Simulation summary

Compound, Symmetry, Method, Real permittivity ε′ at 633 nm, ε″(633 nm)
AlPdCaSr, "R3m, No. 160", r2SCAN+rVV10, -8.8, 4.8
Al3CuPd2Zr3, "P-62m, No. 189", r²SCAN, -0.40, 26
In3Zn2Sr3, "Cmcm, No. 63", r²SCAN, -4.0, 17
Ba2Pd3AgIn4, P-4m2, r²SCAN, -13, 13
WTiP, "P-62m, No. 189", r²SCAN, 20, 32
GaAg2Mg2, "Cmc2_1, No. 36", r²SCAN, -18, 18
Y2Ir2Al3, C2/m, r²SCAN, -1.4, 13
ZnYTe2, "Amm2, No. 38", r2SCAN+rVV10, 11, 6.7
In2Mg4La, "P4_2/mnm, No. 136", r²SCAN, -11, 21
Ga4Rh5Ca2, "Fmmm, No. 69", r²SCAN, -4.5, 12
ZnRuMn2N, "P4/mmm, No. 123", r²SCAN, 3.7, 29
InNbTa, "I4mm, No. 107", r²SCAN, 5.1, 19